Calculated properties

Within DFT (r2SCAN), LiAg24Ca7F48 [Cm] is found to have a conventional cell volume (160 atoms) of 2456 Å³.
ZrVCo [Amm2] was studied in DFT (r2SCAN), where its conventional cell volume (Z = 8) equals 359.5 Å³.
In2Ga2SbAs3 [Pm] was studied in DFT (PBEsol), where its conventional cell volume equals 214.9 Å³ and its number of atoms in the cell equals 8.
Within r2SCAN+D4, BiSb [R3m] is found to have a conventional cell volume (hexagonal axes, 6 atoms) of 200.6 Å³.
Tl3CuO2 [C2/c] was studied in BEEF-vdW, where its conventional cell volume (24 atoms) equals 591.6 Å³.
IrSe2 [P4_2/mnm] was studied in PET-MAD-S 1.6 (machine-learned potential), where its conventional cell volume equals 122.8 Å³ and its number of atoms in the cell equals 6.
In4TeSeS2 [Fmm2] was studied in DFT (PBEsol), where its conventional cell volume equals 856.7 Å³ and its number of formula units Z equals 4.
KCO3 [P-1] was studied in DFT (PBEsol), where its conventional cell volume equals 158.7 Å³ and its number of atoms in the cell equals 10.
Within PET-OMat-S (machine-learned potential), Mg2PbS3 [P-3m1] is found to have a conventional cell volume of 124.7 Å³ and a number of formula units Z of 1.
Within hybrid DFT (HSE06), Li3NbO4 [Pmn2_1] is found to have a conventional cell volume (16 atoms) of 179.7 Å³.
Within DFT (PBEsol), GeSnC [I4_1md] (remark: doubtful: it relaxed to a cell whose proportions differ from the given one's by over 8%) is found to have a conventional cell volume of 219.1 Å³ and a number of atoms in the cell of 12.
MgZn3STe3 [R3m] was studied in PET-OMat-S (machine-learned potential), where its conventional cell volume (hexagonal axes) equals 679.2 Å³, its number of formula units Z equals 3 and its volume per atom equals 28.30 Å³.
Within rVV10, Sn2SSe2Te [P3m1] is found to have a conventional cell volume (6 atoms) of 165.7 Å³.
TaCl4 [C2/m] was studied in MACE-MPA-0+D3(BJ) (machine-learned potential), where its conventional cell volume equals 492.5 Å³ and its number of formula units Z equals 4.
GaNbCGe [P3m1] was studied in DFT (PBEsol), where its conventional cell volume (Z = 2) equals 127.3 Å³.
Zr2S [P-3m1] was studied in DFT (PBEsol), where its conventional cell volume equals 59.05 Å³ and its number of formula units Z equals 1.
Within DFT (PBE), Sr3MgNb2O9 [P-3m1] is found to have a conventional cell volume (Z = 1) of 197.4 Å³.
Within r2SCAN+D3(BJ), TiS2 [P6_3/mmc] is found to have a conventional cell volume (Z = 2) of 115.4 Å³.
Within DFT (r2SCAN), Pb3Si7 [R3m] is found to have a conventional cell volume (hexagonal axes, 30 atoms) of 766.9 Å³ and a volume per atom of 25.56 Å³.
Within MACE-MPA-0+D3(BJ) (machine-learned potential), Sn4S7Se [R3m] is found to have a conventional cell volume (hexagonal axes) of 831.9 Å³ and a number of formula units Z of 3.
TaTiNb4Si4 [P4/m] was studied in HSE03, where its conventional cell volume equals 155.2 Å³ and its number of atoms in the cell equals 10.
Within r2SCAN+rVV10, Na4PbGe2Te6 [C2] is found to have a conventional cell volume (26 atoms) of 809.1 Å³ and a volume per atom of 31.12 Å³.
RhPdZnGa [P4mm] was studied in PET-OMat-S (machine-learned potential), where its conventional cell volume equals 56.97 Å³ and its number of atoms in the cell equals 4.
CoFe3Ni8 [Fmmm] was studied in DFT (PBEsol), where its conventional cell volume (Z = 4) equals 509.0 Å³.